Computed values

A (11-20) slab of PbSnTe2 (thickness ≈ 9 Å, indexed as {110} in the underlying cubic cell, S substituted for the outermost Te) was studied in r2SCAN, where its electron affinity χ equals 3.58 eV.
The (011) surface of K2ReOCl5 in Pnma (ending in KCl over Cl and O, from the bulk band edges) was studied in r²SCAN+rVV10, where its surface electron affinity χ equals 4.13 eV.
The (110) face of Cu2InO4 in I4_1/a (top layer O, then 2 Cu, from the bulk band edges) was studied in r2SCAN, where its surface electron affinity χ equals 5.78 eV.
Within HSE06, the (101) face of palladium(II) oxychloride in I4_1/amd (top layer Cl, then O, from the bulk band edges) is found to have a surface electron affinity χ of 4.49 eV.
The (110) face of Mg2CdZnS4 in I-42m (top layer S, then 2 Mg, from the bulk band edges) was studied in HSE06, where its surface electron affinity χ equals 3.31 eV.
The (21-30) face of gadolinium indate in P6_3cm (top layer a half layer of O, then 0.5 In (out of GdInO), a half layer of O, GdIn0.5O2 (out of GdInO3) and GdInO3, from the bulk band edges) was studied in r2SCAN, where its surface electron affinity χ equals 3.34 eV.
The (010) surface of RhBi2 in P21/c (6.8 Å film) was studied in r2SCAN, where its surface electron affinity χ equals 4.06 eV.
Within HSE03, the (001) face of CaBi2O4 in C2/m (18.3 Å thick film) is found to have a surface electron affinity χ of 3.24 eV.
Within SG4, the (100) face of Rb5Cl4I in I4/mmm (9.6 Å thick film) is found to have a surface electron affinity χ of 1.34 eV.
The (001) face of CaLaAl3O7 in P2_1 (top layer O, then LaAlO, from the bulk band edges) was studied in r2SCAN, where its surface electron affinity χ equals 2.12 eV.
Within MS1, the (010) face of MgBeCd2Te4 in Cm (11.0 Å thick film) is found to have a surface electron affinity χ of 3.37 eV.
Within HSE06, the (11-1) face of KBiO2 in C2/c (top layer K, then O, from the bulk band edges) is found to have a surface electron affinity χ of 1.30 eV.
The (100) face of BaLaNO in Pca2_1 (7.4 Å thick film) was studied in HISS, where its surface electron affinity χ equals 0.99 eV.
The (100) face of Ga4AsP3 in P-43m (top layer a half layer of AsP, then 2 Ga, from the bulk band edges) was studied in HSE06, where its surface electron affinity χ equals 3.75 eV.
The (001) face of lithium hydrogen selenite in P2_12_12_1 (top layer O, then Li, from the bulk band edges) was studied in r2SCAN, where its surface electron affinity χ equals 2.02 eV.
The (010) face of strontium magnesium fluoride in Cmcm (top layer 2 F, then Sr, from the bulk band edges) was studied in HSE06, where its surface electron affinity χ equals 1.66 eV.